Calculated properties

Crystal & Symmetry & Method & Result \\
\hline
I$_6$Na$_2$Pt & R$\bar{3}$, #148 & r²SCAN+D3(BJ) & unit cell volume (hexagonal axes) 939.6 Å³; number of formula units Z 3 \\
Ho$_{2}$CoIn$_{8}$ & P4/mmm, #123 & r²SCAN & unit cell volume (11 atoms) 249.0 Å³; volume per atom 22.64 Å³ \\
BeFeSi & I4mm, #107 & r²SCAN & unit cell volume (6 atoms) 57.18 Å³ \\
CaScBi & I4/mmm & revTPSS & unit cell volume 343.1 Å³; number of atoms in the cell 12; volume per atom 28.59 Å³ \\